Within MS0, NaLuPo2 (R-3m) is found to have a unit cell volume (hexagonal axes, 12 atoms) of 388.4 Å³ and a volume per atom of 32.37 Å³.
Within r2SCAN+SOC, SrCa3Pt4Ga2 (C2) is found to have a unit-cell volume of 434.5 Å³ and a number of formula units Z of 2.
Within r2SCAN+rVV10, SiP (silicon phosphide) (C2/m) is found to have a volume of the conventional unit cell of 497.0 Å³ and a number of formula units Z of 12.
ZrTaNi2Ge4 (P4mm) was studied in PET-OMat-S (machine-learned potential), where its unit cell volume equals 125.0 Å³ and its number of atoms in the cell equals 8.